According to r2SCAN+SOC, NbSi5C6 (space group P3m1) has a cell volume V of 131.8 Å³ and a number of atoms in the cell of 12.
At the HISS level, MgGeAs2 (space group I-42d) shows a cell volume of 389.4 Å³ and a number of atoms in the cell of 16.
At the PBE level, Mo2CSi (space group Pmm2) shows a volume of the unit cell of 51.94 Å³ and a number of atoms in the cell of 4.
At the HSE06 level, CrIr5 (space group Cmmm) shows a unit cell volume of 166.4 Å³ and a number of atoms in the cell of 12.
According to rMS-RPBEl, MgAgSe2O6 (space group C2/m) has a unit cell volume of 317.9 Å³ and a number of formula units Z of 2.
According to PET-OMat-S (machine-learned potential), rutile SnO2 (space group P42/mnm) has a unit-cell volume of 75.77 Å³, a number of atoms in the cell of 6 and a volume per atom of 12.63 Å³.
According to r2SCAN+rVV10, Sb2TeSe2 (space group P-3m1) has a cell volume V (5 atoms) of 147.8 Å³.
At the PET-OMat-S (machine-learned potential) level, Fe5Co6Pt2Ni (space group P4mm) shows a cell volume V of 168.0 Å³ and a number of formula units Z of 1.
According to PBEsol, α-GaF3 has a cell volume (hexagonal axes) of 283.6 Å³, a number of formula units Z of 6 and a volume per atom of 11.82 Å³.
According to r2SCAN+rVV10, CsOsTeO6 (space group P4_122) has a volume of the unit cell (Z = 4) of 527.4 Å³.
According to r2SCAN+rVV10, IrWO5 (space group P-1) has a unit cell volume (Z = 2) of 155.3 Å³ and a volume per atom of 11.09 Å³.
According to MACE-MPA-0+D3(BJ) (machine-learned potential), CO2 (space group R-3c) has a cell volume V (hexagonal axes, Z = 24) of 1170 Å³.